Simulation summary

At the Boltzmann equation in r²SCAN, with Te's mass set to 32.1 level, Cu2 Mg1 Si1 Te4 (I-42m) (temperature: 300, mass of: Te, mass: 32.1) shows a wave-like tunneling fraction of the lattice thermal conductivity at 300 K from the Boltzmann transport equation in r2SCAN with the mass of one element altered of 2.04 %, a Γ_4ph/Γ_total of heat-carrying phonons at 300 K (r2SCAN, BTE, mass of one element changed) of 15.6 %, a κ-weighted median phonon MFP at 300 K with mass substitution on one element (Boltzmann transport, r2SCAN meta-GGA) of 171.1 nm, a κph,a (300 K, r2SCAN BTE, modified mass for one atomic species) of 6.53 W m-1 K-1, a r2SCAN lattice thermal conductivity κ_lat in the b direction at 300 K from the Boltzmann transport equation with one element's mass altered of 6.53 W m-1 K-1 and a c-axis lattice thermal conductivity at 300 K from the Boltzmann transport equation in r2SCAN with the atomic mass of one element altered of 5.28 W m-1 K-1.